Crystal; Symmetry; System; Functional; Remark; Result
LaPdGa; Pnma, orthorhombic; -; r2SCAN; -; "mean Bader basin volume (La) 22.3 Å³; mean Bader basin volume (Pd) 23.7 Å³; mean Bader basin volume (Ga) 19.2 Å³"
HfNi7As2 (100) surface; I4/mmm, tetragonal; 3.7 Å slab; r²SCAN+SOC; doubtful: it includes the strain energy of another functional's geometry; surface energy 1.78 J/m²
HfCuSiAs; P4/nmm, tetragonal; -; r2SCAN; -; "mean Bader charge (Hf) 1.65 e; mean Bader charge (Cu) 0.12 e; mean Bader charge (Si) -0.64 e; mean Bader charge (As) -1.13 e"
Li3NbS3Se; R3m, rhombohedral; -; HSE06+BSE; -; "binding energy of the lowest direct exciton 2.055 eV; energy of the lowest bright exciton 2.288 eV"
monoclinic Ga2O3; -; vacancy–H defect pair (V(O)–H(i)); r2SCAN; -; metastable transition level above valence band (+3/+2) 1.99 eV
BaAcPd2P2; P-3m1, trigonal; -; r2SCAN; -; volume 23.7 Å³ per atom
Zr2PdZn; P4/mmm; -; r2SCAN; -; states at the Fermi level 0.66 per eV per atom
SrSbO3; P2_1/c, monoclinic; -; r2SCAN; -; "elastic constant (C44) 64.5 GPa; elastic constant (C55) 55.5 GPa; elastic constant (C66) 65.8 GPa; elastic constant (C15) -0.7 GPa; elastic constant (C25) 7.3 GPa; elastic constant (C35) -9.0 GPa"
ZrTi6Sb6; P6/mmm, hexagonal; -; r2SCAN; -; "reflectance (450 nm) 47 %; reflectance (550 nm) 50 %; reflectance (633 nm) 50 %; reflectance (650 nm) 50 %"
HfAgAu6; C2/m, monoclinic; -; r2SCAN; -; "mean Bader charge (Hf) 1.96 e; mean Bader charge (Ag) 0.26 e; mean Bader charge (Au) -0.37 e"
Ba4Mg3Ag2; C2/m; -; r2SCAN; -; "electrons per atom (filled shells, Ba 5p) 6.0; band centre from the Fermi level (filled shells, Ba 5p) -14.46 eV; electrons per atom (filled shells, Ag 4d) 9.9; band centre from the Fermi level (filled shells, Ag 4d) -5.00 eV"
ZnGaAl4; P2_1/m, monoclinic; -; r2SCAN; -; "shear modulus 28.5 GPa; Young's modulus 77.0 GPa; Poisson ratio 0.35; density 4.23 g/cm³; hydrostatic bulk modulus 85.0 GPa; universal anisotropy index 0.09"